Calculated properties

Crystal; Symmetry; Theory; Remark; Result
antimony trioxide (Sb₂O₃); R-3m; PBE; -; "volume of the conventional unit cell (hexagonal axes) 1256 Å³; number of atoms in the cell 60"
scheelite-type CaMoO4; I41/a; PET-MAD-S 1.6 (machine-learned potential); -; volume of the conventional unit cell (24 atoms) 311.6 Å³
AgPr₅Sn₃; P6₃/mcm; r²SCAN+rVV10; -; "conventional cell volume 540.0 Å³; number of atoms in the cell 18"
In₃RuSc₂; P6₃/mmc; r2SCAN; -; unit cell volume (Z = 2) 247.8 Å³
Ba₂GePd; R3m; HSE06; -; "unit cell volume (hexagonal axes) 482.4 Å³; number of formula units Z 3; volume per atom 40.20 Å³"
C6H5BrN2; P-1; rVV10; -; unit cell volume (Z = 2) 338.7 Å³
Mn3Co; P63/mmc; PBEsol; -; "unit-cell volume (Z = 2) 81.19 Å³; volume per atom 10.15 Å³"
yttrium indium oxide (YInO₃); R3c; HSEsol; -; "volume of the unit cell (hexagonal axes) 396.2 Å³; number of atoms in the cell 30"
Bi₂C₂GaTi₄; P6₃/mmc; r2SCAN; -; unit cell volume (18 atoms) 310.5 Å³
C₄H₆F₄O₂; P2₁/c; r²SCAN+rVV10; -; "unit cell volume 537.0 Å³; number of formula units Z 4"
AsAuCa; P-6m2; LDA; -; "cell volume 64.64 Å³; number of formula units Z 1"
rhodium silicide (RhSi); P2₁/c; HSEsol; -; "volume of the unit cell 101.5 Å³; number of formula units Z 4; volume per atom 12.69 Å³"
MgZn3Te4; Pm; r2SCAN; -; "cell volume 239.0 Å³; number of formula units Z 1; volume per atom 29.87 Å³"
Cd₄Se₅TeZn₂; P3m1; r2SCAN; -; conventional cell volume (Z = 1) 333.8 Å³
C14 LuMg₂; P6₃/mmc; PET-OMAD-S (machine-learned potential); -; cell volume (Z = 4) 286.5 Å³
Ga4SnS7; Pc; PBE+D3; D3 may have made this false; volume of the conventional unit cell (Z = 2) 551.8 Å³
Sb₂Se₂Te; R-3m; MACE-MPA-0+D3(BJ) (machine-learned potential); -; "conventional cell volume (hexagonal axes) 418.1 Å³; number of formula units Z 3; volume per atom 27.87 Å³"
Al₄BiNP₂; Pmm2; HSE06; -; "unit cell volume 155.3 Å³; number of formula units Z 1; volume per atom 19.41 Å³"
LiS4; C2; r2SCAN; -; "volume of the conventional unit cell 515.0 Å³; number of formula units Z 4"
S₇SeSn₄Zn₄; P3m1; r²SCAN+rVV10; -; "unit cell volume 413.0 Å³; number of formula units Z 1"
Co₃GeSi₂Ti₃; P-6; rVV10; -; "cell volume V 120.2 Å³; number of atoms in the cell 9; volume per atom 13.35 Å³"
CdS₂Zn; P3m1; LDA; -; "cell volume 85.65 Å³; number of atoms in the cell 4; volume per atom 21.41 Å³"
TmHg; Pm-3m; SevenNet-0 (machine-learned potential); -; unit cell volume (2 atoms) 49.85 Å³
BaFeHO₃; Ima2; r²SCAN+rVV10; -; volume of the conventional unit cell (Z = 4) 276.0 Å³
CaCs₂STe; Ima2; r2SCAN; -; "conventional cell volume 887.3 Å³; number of formula units Z 4"
MgZnS2; Pna21; HSE06; -; "volume of the conventional unit cell 341.3 Å³; number of formula units Z 4; volume per atom 21.33 Å³"
AlInP₂; P-4m2; PBEsol; -; cell volume V (4 atoms) 91.00 Å³
EuGeLi₂S₄; I-42m; vdW-DF3-opt2; -; "unit cell volume (Z = 2) 320.6 Å³; volume per atom 20.04 Å³"
BiCaSc; I4/mmm; r²SCAN+rVV10; -; "unit cell volume 343.1 Å³; number of formula units Z 4"
La2IrAu; Pmc21; r2SCAN; -; "conventional cell volume 415.5 Å³; number of formula units Z 4; volume per atom 25.97 Å³"
B₄Rh₃Ru₂Sr₂; Fmmm; r2SCAN; -; "unit cell volume 633.6 Å³; number of formula units Z 4"
IrCo7; Fm-3m; optB86b-vdW; -; "volume of the conventional unit cell 357.2 Å³; number of formula units Z 4; volume per atom 11.16 Å³"